First-principles data

We ran HSE06 with spin–orbit coupling on MoSe8W3 (P-6m2, No. 187) and found that its undoped Seebeck coefficient (a, 600 K) is -94 μV/K.
When Al7Ga5 (C2/m, No. 12) is calculated with DFT-r2SCAN, the states at the Fermi level is 0.36 per eV per atom.
We ran DFT-r2SCAN on BPdTi (Cmcm, No. 63) and found that its absorption of a small sphere in water (400 to 700 nm) is 13 μm²/μm³ and its absorption of a small sphere in water (700 to 1350 nm) is 4.8 μm²/μm³.
When Bi3LaS6 (P21/m, No. 11) (at 600 K) is calculated with r2SCAN+rVV10, the median free path (heat carriers) is 7.8 nm, the median speed (heat carriers) is 1.5 km/s and the median lifetime (heat carriers) is 4.8 ps.